Simulation summary

compound	space group	case	observed	method	remark	result
Al₂GeMgO₆	R3, rhombohedral	cell parameters taken from MgAl₂SnO₆	-	PBEsol	-	lowest zone-centre optic mode frequency (negative when imaginary) 211.7 cm⁻¹; mean electronic dielectric constant ε_∞ 3.663; direction-averaged n(0) 1.914; optical anisotropy Δn (n_e − n_o) -0.038
NaCl-type indium monoselenide	-	under biaxial strain of +2.25% in the (001) plane, other dimensions fixed	-	r2SCAN	-	lowest zone-centre optic mode frequency (negative when imaginary) 61.73 cm⁻¹
A15 V3Si	Pm-3n	-	-	HSE06	-	lowest zone-centre optic mode frequency (negative when imaginary) -373.9 cm⁻¹
fluorite-type PtSn₂	-	under biaxial strain of +2.4% in the (110) plane, other dimensions fixed	-	PET-OMAD-S (machine-learned potential)	-	lowest zone-centre optic mode frequency (negative when imaginary) 108.0 cm⁻¹
C₂Ga₂TaTi₃	P3m1, trigonal	-	-	PBEsol	-	lowest zone-centre optic mode frequency (negative when imaginary) 81.21 cm⁻¹
Cs2NaInCl6	Fm-3m	on the lattice of Cs2AgInCl6	-	r2SCAN	-	lowest zone-centre optic mode frequency (negative when imaginary) 41.66 cm⁻¹
Cd₄S₂SeTe	P3m1, trigonal	uniaxial strain ∥ [0001]: -1%	-	MACE-MPA-0 (machine-learned potential)	-	lowest zone-centre optic mode frequency (negative when imaginary) 26.62 cm⁻¹
beta-Cr2N	P-31m	-	-	HSE06	-	lowest zone-centre optic mode frequency (negative when imaginary) 168.2 cm⁻¹
zinc metasilicate	R3c, rhombohedral	-	ZnSiO3 (amorphous): refractive index = 1.65 (at 589 nm)	r2SCAN+D3(BJ)-ATM	-	lowest zone-centre optic mode frequency (negative when imaginary) 100.5 cm⁻¹; mean electronic dielectric constant ε_∞ 3.716; direction-averaged n(0) 1.928; optical anisotropy Δn (n_e − n_o) -0.026
Hf₂Se₆Ti	P3̄m1, trigonal	-	-	HSE06+D3(BJ)	-	lowest zone-centre optic mode frequency (negative when imaginary) 24.51 cm⁻¹
CsLi2VO4	I-42m	-	-	PET-MAD-S 1.6 (machine-learned potential)	-	lowest zone-centre optic mode frequency (negative when imaginary) -76.94 cm⁻¹
CoSiV	F4̄3m, cubic	-	-	r2SCAN	-	lowest zone-centre optic mode frequency (negative when imaginary) 306.7 cm⁻¹; κ_l,avg (300 K) 61.76 W/mK; average κ_L at room temperature (isotopically pure) 62.73 W/mK
As3Se2	R-3m	-	-	r2SCAN	doubtful: it relaxed to a cell whose proportions differ from the given one's by over 8%	lowest zone-centre optic mode frequency (negative when imaginary) 24.71 cm⁻¹
PbLaAuSeTe2	Cmcm	-	-	r2SCAN	-	lowest zone-centre optic mode frequency (negative when imaginary) -35.11 cm⁻¹
CaCu	Cmcm, orthorhombic	cell parameters taken from SrCu	-	r2SCAN	-	lowest zone-centre optic mode frequency (negative when imaginary) 96.81 cm⁻¹; dimensionless electron–phonon coupling λ_el-ph 0.275; mean free path of electrons at room temperature 13.62 nm
BeSe₆Zn₅	P3m1, trigonal	-	-	PET-MAD-S 1.6 (machine-learned potential)	-	lowest zone-centre optic mode frequency (negative when imaginary) 34.90 cm⁻¹; κ_l,avg (300 K) 14.12 W/mK; κ_lat ⊥ c at room temperature 15.19 W/mK; c-axis component of the lattice thermal conductivity tensor at room temperature 11.99 W/mK; average κ_L at room temperature (isotopically pure) 14.89 W/mK
Nb4Li3	P6/mmm	-	-	HSE06	-	lowest zone-centre optic mode frequency (negative when imaginary) -132.2 cm⁻¹
AlIn₃Se₆	R3, rhombohedral	under biaxial strain of +1.5% in the (0001) plane, other dimensions fixed	-	PBEsol	-	lowest zone-centre optic mode frequency (negative when imaginary) 50.80 cm⁻¹
PtSSe	C2/m	-1.2% biaxial strain in the (100) plane	-	rev-vdW-DF2	-	lowest zone-centre optic mode frequency (negative when imaginary) 97.23 cm⁻¹
Hf₄SeTe₃	C2, monoclinic	-	-	SG4	-	lowest zone-centre optic mode frequency (negative when imaginary) 74.23 cm⁻¹
carbon dioxide	Pna2₁, orthorhombic	-	-	PBEsol	-	lowest zone-centre optic mode frequency (negative when imaginary) 267.3 cm⁻¹; κ_l,avg (300 K) 68.49 W/mK; average κ_L at room temperature (isotopically pure) 68.72 W/mK
VRu2Zn	P4/mmm	at 4 GPa	-	PBEsol	-	lowest zone-centre optic mode frequency (negative when imaginary) 58.06 cm⁻¹
Ba₂BiO₆Ta	C2/m, monoclinic	ε = +2% along [001], all other strain components zero	-	r2SCAN	-	lowest zone-centre optic mode frequency (negative when imaginary) 36.83 cm⁻¹; mean electronic dielectric constant ε_∞ 5.155; direction-averaged n(0) 2.270
AlMn₂	I4/mcm, tetragonal	-	-	PET-OMat-S (machine-learned potential)	not the ground state	lowest zone-centre optic mode frequency (negative when imaginary) 43.02 cm⁻¹